Simulation summary

Formula	Method	ΔEv (film relative to the substrate) [eV]	ΔEc (film relative to the substrate) [eV]
As2SO6(001) on cubic GeTe(100)	r2SCAN+rVV10 with HSE06 band edges	-3.65	1.79
BP(110) on SrMg2N2(0001)	r2SCAN+rVV10 with HSE06 band edges	-0.67	-1.67
trigonal La2O3(0001) on BaB2Se6(001)	r2SCAN+rVV10 with HSE06 band edges	-1.16	1.53
Pnma LaCrO3(100) on Fd-3m CoAl2O4(110)	r2SCAN+rVV10 with HSE06 band edges	-0.11	-0.79
GaSb(110) on cubic ZnS(110)	r2SCAN+rVV10 with HSE06 band edges	1.82	-0.96
cubic GaN(110) on In4Te3(100), lattice match 2	r2SCAN+rVV10 with HSE06 band edges	-1.90	0.636
MgBe2N2(0001) on InSb(111)B, lattice match 2	r2SCAN+rVV10 with HSE06 band edges	-1.83	3.51
KZnF3(110) on Sr2In2O5(100)	r2SCAN+rVV10 with HSE06 band edges	-2.92	1.16
TiNb3O6(11-20) on NaHF2(01-12)	r2SCAN+rVV10 with HSE06 band edges	5.42	-2.64
GaSb(110) on TiS2(0001)	r2SCAN+rVV10 with HSE06 band edges	0.253	0.253
P63/mmc MoSe2(0001) on R-3 MgPdF6(0001)	r2SCAN+rVV10 with HSE06 band edges	3.70	0.86
Pnma CaSnO3(010) on Pnma Mg2SiO4(101)	r2SCAN+rVV10 with HSE06 band edges	-0.41	-2.98